According to GGA-PBE, Ti2C [Fd-3m] has a volume of 13.4 Å³/atom.
According to GGA-PBE, Zr5Mg2O12 [P1, no. 1] has a calculated least direct gap of 4.03 eV.
At the WC level, ZrWC [P3m1] shows a formation energy of -0.39 eV/atom.
At the r²SCAN level, BiPd [P6_3/mmc, no. 194] shows a states at Fermi level of 0.43 per eV per atom.
According to r²SCAN, NbTaBaO6 [P-1, no. 2] has an electronic permittivity of 4.67, a lowest optical vibration at Γ of 57 cm⁻¹, a highest vibration at Γ, with the longitudinal shift of 845 cm⁻¹ and a mean frequency of the polar vibrations of 134 cm⁻¹.
According to r2SCAN+rVV10, cubic cesium europium trichloride has a density of 3.74 g/cm³, an energy above competing phases of 17 meV/atom and a cohesive energy of 4.04 eV/atom.
At the r2SCAN+rVV10 level, KPbBi2 [P4/mmm] shows a volume of 31.5 Å³/atom.
According to GGA-PBEsol, D022 Pd3Nb [I4/mmm, no. 139] has an elastic constant C13 of 178.2 GPa, an elastic constant C33 of 329.1 GPa, an elastic constant C44 of 124.4 GPa, a Poisson's ratio (Hill average) of 0.317, a longitudinal speed of sound in a polycrystal of 5.584 km/s and a transverse speed of sound in a polycrystal of 2.892 km/s.
At the PBEsol+DMFT at 600 K with a fixed double counting, paramagnetic level, Fe4CsSb12 [Im-3, no. 204] (double counting: fixed, kelvin: 600) shows a paramagnet's gap by DMFT of 0.0 eV, a mass enhancement by DMFT of 1.8, an electronic heat capacity coefficient γ by DMFT, per formula unit of 145.7 mJ/(mol K²), a paramagnet's largest lasting local moment along one axis by DMFT of 0.9 μB and a largest instantaneous local moment along one axis by DMFT of 1.86 μB.
According to r2SCAN+rVV10, LiAs2O3Cl [Cm, no. 8] has an energy above competing phases of 19 meV/atom.
At the r²SCAN level, NbCuO3F [P-1, no. 2] shows a density of 4.95 g/cm³ and a cohesive energy of 5.58 eV/atom.
According to HSE, PbTl2TeBr2 [I4/mmm, no. 139] has a calculated least direct gap of 1.80 eV.
At the r²SCAN level, CrRbF4 [P4/mmm, no. 123] shows a formation energy of -3.13 eV/atom.
At the PBE0@PBE level, NbNaS2 [P6_3/mmc, no. 194] shows a calculated band gap of 1.64 eV.
At the a learned potential, at 300 K with vibrations, on a structure that the potential relaxed and DFT didn't level, Mo3NaTe3 [P6_3/m, no. 176] shows a volume at 300 K with vibrations by a learned potential of 24.17 Å³ per atom.
According to r²SCAN, AuTlO2 [Cmcm, no. 63] has a density of 9.41 g/cm³, an energy above competing phases of 139 meV/atom and a cohesive energy of 3.20 eV/atom.
At the PET-MAD-S 1.6 (machine-learned potential) level, ordered AlSb0.75As0.25 [R3m, no. 160] shows a volume of 27.8 Å³/atom.
At the r2SCAN+rVV10 level, Ba2GeTcO6 [Cmmm, no. 65] shows a density of 7.21 g/cm³, an energy above competing phases of 70 meV/atom and a cohesive energy of 5.67 eV/atom.
According to HSE, BaPbF6 (barium hexafluoroplumbate(IV)) [R-3m, no. 166] has a net magnetic moment of 0.00 μB/atom.
At the r²SCAN level, CuIr3Tb2 [R-3m, no. 166] shows a density of 15.28 g/cm³, an energy above competing phases of 17 meV/atom and a states at Fermi level of 0.70 per eV per atom.
At the GGA-PBE level, CuLaO [I4/mmm, no. 139] shows a net magnetic moment of 0.07 μB/atom.
At the GGA-PBE level, NbW2C3 [P-6m2, no. 187] shows a density of states within about 0.2 eV of the Fermi level of 0.366 states/eV per atom.
At the r²SCAN level, Pr6O8Se [P-31m, no. 162] shows a density of 6.62 g/cm³ and an energy above competing phases of 93 meV/atom.
According to GGA-PBE, In2CuAg [P3m1, no. 156] (remark: doubtful) has a mean Fermi velocity of 9.467 10⁵ m/s.